DFT results

## Y2Co3Al9 [Cmcm]
r²SCAN results
unit-cell volume (Z = 4): 868.6 Å³

## cesium silver chloride CsAg2Cl3 [No. 71]
r²SCAN results
unit-cell volume: 340.9 Å³
number of formula units Z: 2

## intermetallic CaSc3 [No. 187]
r²SCAN results
unit-cell volume: 112.6 Å³
number of atoms in the cell: 4

## intermetallic SrGaSn [No. 194]
r²SCAN results
unit-cell volume: 341.0 Å³
number of atoms in the cell: 12
volume per atom: 28.42 Å³